{"compound": "monoclinic U(C2O4)2·2H2O", "space_group": "C2/c, no. 15", "method": "r²SCAN+rVV10", "valence band edge splitting ΔE_v between spin channels [eV]": 1.73, "energy separation between the spin-up and spin-down conduction band minima [eV]": 0.94}
{"compound": "PuTiO3Cl", "space_group": "C2/m", "method": "r²SCAN+U", "valence band edge splitting ΔE_v between spin channels [eV]": 2.63, "energy separation between the spin-up and spin-down conduction band minima [eV]": 0.08}